Simulation summary

Formula & Symmetry & Case & Theory & Remark & Surface energy [J/m²] \\
\hline
SrInP & P4/nmm & (100) surface, 4.3 Å film & PBEsol & - & 0.74 \\
NiMgO2 & P4/mmm & (110)-oriented surface & r2SCAN & - & 1.12 \\
Ti2AlS6 & P-31m & (11-22)-oriented surface & vdW-DF3-opt2 & - & 0.51 \\
PaTa2B3O12 & C2/c & (310) surface & r2SCAN & - & 0.70 \\
ordered CdSe0.2S0.8 & R3m & (11-20)-oriented surface, Cd5SeS4 termination above Cd5SeS4 & r2SCAN+rVV10 & - & 0.55 \\
D023 Al3Ti & I4/mmm & (101)-oriented surface, half a plane of Al termination above Al, Al and Ti & r2SCAN & - & 1.94 \\
Ac3BC2N & Cmcm & (130)-oriented surface & r2SCAN & - & 0.82 \\
MoAs & P-6m2 & (11-22)-oriented surface & r2SCAN & - & 1.72 \\
GeS2 & Fdd2 & (010)-oriented surface, 9.4 Å film & TPSS & doubtful: it includes the strain energy of another functional's geometry & 0.24 \\
Ti2TaAl3 & Cmmm & (010) surface, 11.9 Å film & r2SCAN+SOC & - & 1.72 \\
ZnYPO & R-3m & (0001)-oriented surface & r2SCAN & - & 0.54 \\
IrSm3 & Pnma & (100)-oriented surface, 2 Sm termination above Ir & r2SCAN & - & 1.08 \\
SrSbSe2F & P4/nmm & (111) surface, ending in half a plane of F over SbSe & r2SCAN+rVV10 & - & 0.46 \\
Hf2S & P63/mmc & (11-20)-oriented surface, 8.4 Å film & r2SCAN & - & 1.95 \\
NbSnO3F & Pna21 & (110)-oriented surface & r2SCAN & - & 0.42 \\
CaGeO3 & I41/a & (100)-oriented surface & r2SCAN & - & 2.11 \\
Y2C electride & R-3m & (10-14)-oriented surface & r2SCAN+rVV10 & - & 1.08 \\
BaAgCuSiSe4 & I-4 & (001) surface & r2SCAN+rVV10 & - & 0.45 \\
K2GeAs2 & Ibam & (010)-oriented surface & r2SCAN+rVV10 & - & 0.27 \\
MnTaOF5·4H2O & P21 & (010) surface & r2SCAN+U+rVV10 & - & 0.19 \\
Cs4TlSbCl12 & I41/amd & (112) surface, ending in Cs2Cl6 over TlSb & r2SCAN+rVV10 & - & 0.17 \\
rock-salt ScSe & Fm-3m & (110) surface, 21.0 Å film & PET-MAD-S 1.6 (machine-learned potential) & - & 0.94 \\
V3Ca5O12 & Pnma & (001)-oriented surface & r2SCAN & - & 0.74 \\
Mo2InBi3O12 & C2/c & (100)-oriented surface, O termination above O and Mo & r2SCAN & - & 0.51 \\